Computed values

When Mo [Im-3m] is calculated with LAK, the unit cell volume (2 atoms) is 32.54 Å³.
When orthorhombic K₂FeSe₂ [Ibam] is calculated with r²SCAN, the unit cell volume (Z = 4) is 579.6 Å³.
When monoclinic ZrV₂N₃ [C2/m] is calculated with GGA-PBE, the unit cell volume is 241.6 Å³ and the number of atoms in the cell is 24.
When monoclinic La₅Sn₄ [C2/m] is calculated with r²SCAN, the unit cell volume (18 atoms) is 593.6 Å³.
When tetragonal Sr₂BiNbO₆ [P4/mmm] is calculated with GGA-PBEsol, the unit cell volume (Z = 1) is 150.1 Å³.
We ran PET-OMAD-S (machine-learned potential) on ScAuSn5 [P4/mmm] and found that its unit cell volume (7 atoms) is 170.9 Å³ and its volume per atom is 24.41 Å³.
When orthorhombic caesium tin bromide [Pnma] is calculated with LAK, the unit cell volume is 761.9 Å³ and the number of atoms in the cell is 20.
When ZrTi3N4 [Cmmm] is calculated with r²SCAN, the unit cell volume is 162.6 Å³, the number of formula units Z is 2 and the volume per atom is 10.16 Å³.